Computed values

spinel cadmium manganite
functional: Boltzmann equation in r2SCAN+U
remark: without scattering by spins
ratio of maximum to minimum directional lattice thermal conductivity at 300 K from the Boltzmann transport equation with r2SCAN+U: 1.95
lowest directional κL at 300 K (r2SCAN+U, phonon BTE): 5.39 W m⁻¹ K⁻¹
average κ_lat (r2SCAN+U, 300 K): 8.82 W m⁻¹ K⁻¹

Mn2FeSbO6 (P21/c)
functional: Boltzmann equation in r2SCAN+U
remark: without scattering by spins
ratio of maximum to minimum directional lattice thermal conductivity at 300 K from the Boltzmann transport equation with r2SCAN+U: 1.10
lowest directional κL at 300 K (r2SCAN+U, phonon BTE): 3.07 W m⁻¹ K⁻¹
κl,avg (300 K, phonon BTE, r2SCAN+U): 3.26 W m⁻¹ K⁻¹
r2SCAN+U direction-averaged lattice thermal conductivity κL for 50 nm grains at 300 K: 2.4 W m⁻¹ K⁻¹

trinickel bis(arsenate) (Cmce)
functional: Boltzmann equation in r2SCAN+U
remark: without scattering by spins
ratio of maximum to minimum directional lattice thermal conductivity at 300 K from the Boltzmann transport equation with r2SCAN+U: 1.28
lowest directional κL at 300 K (r2SCAN+U, phonon BTE): 13.02 W m⁻¹ K⁻¹
average κ_lat (r2SCAN+U, 300 K): 14.84 W m⁻¹ K⁻¹